| compound | symmetry | theory | remark | total spin moment per formula unit [μB] |
|---|---|---|---|---|
| CrFeNiZn | P4mm | PW91 | another spin order may be lower | 6.90 |
| Nb2VO7 | P4/mmm | r²SCAN+U+rVV10 | - | 0.00 |
| α-quartz silica | P3121 | r2SCAN | - | 0.00 |
| Eu2Bi2Te2S3 | P-3m1 | r²SCAN+rVV10 | the magnetic order is undecided | 13.99 |
| GdCo2Ni4Si4 | Amm2 | r2SCAN | - | 7.90 |
| Pt2Ge3 | Pnma | r2SCAN | - | 0.00 |
| NiGaO3 | P63/mmc | SCAN+rVV10 | another spin order may be lower | 1.0 |
| Ca4Mn4ScO11 | P1 | r²SCAN+U | - | 0.00 |